{"compound": "potassium tetrachloroplumbate(II)", "space_group": "C2/m", "method": "r2SCANh", "calculated band gap [eV]": 4.45}
{"compound": "Sr₃Cu₃P₄O₁₆", "space_group": "C2/c", "method": "r2SCAN+U", "calculated band gap [eV]": 1.92}
{"compound": "MgZrRuRh", "space_group": "F-43m", "method": "r2SCAN", "calculated band gap [eV]": 0.00}
{"compound": "zirconium iridium silicide ZrIr₃Si₂", "space_group": "C2/m", "method": "r2SCAN", "calculated band gap [eV]": 0.00}
{"compound": "scandium gold oxide ScAuO₂", "space_group": "P6₃/mmc", "system": "+1% biaxial strain in the (0001) plane, other dimensions held", "method": "optB88-vdW", "calculated band gap [eV]": 1.97}
{"compound": "hafnium titanium niobium germanide HfTiNbGe", "space_group": "P4mm", "system": "on the lattice of HfTiNbSn", "method": "HSE06", "calculated band gap [eV]": 0.00}
{"compound": "scandium nickel zinc germanide Sc₂Ni₄ZnGe₃", "space_group": "P-4m2", "method": "r2SCAN", "calculated band gap [eV]": 0.00}
{"compound": "Sc₃BO₆", "space_group": "Cmc2₁", "method": "HSE06", "calculated band gap [eV]": 5.63}
{"compound": "calcium palladium silicide Ca₂PdSi", "space_group": "Amm2", "method": "HSE06", "calculated band gap [eV]": 0.00}
{"compound": "PbGeAsO6", "space_group": "P312", "method": "r2SCAN+rVV10", "calculated band gap [eV]": 0.00}
{"compound": "CaMgSc2Zn4", "space_group": "R-3m", "method": "HSE06", "calculated band gap [eV]": 0.00}
{"compound": "barium aluminum sulfide BaAl₄S₇", "space_group": "Pmn2₁", "method": "evGW0", "calculated band gap [eV]": 5.24}
{"compound": "sodium nickel oxide Na₃NiO₃", "space_group": "P-1", "method": "HSE06", "calculated band gap [eV]": 3.17}
{"compound": "C₂₀H₁₈F₄N₂NiO₆", "space_group": "P-1", "method": "HSE06", "calculated band gap [eV]": 4.63}
{"compound": "NaBa2Cu3S5", "space_group": "C2/m", "method": "r2SCAN0", "calculated band gap [eV]": 2.52}
{"compound": "RuTeS", "space_group": "P2₁/c", "method": "DD-r2SCANH with spin-orbit coupling", "calculated band gap [eV]": 1.28}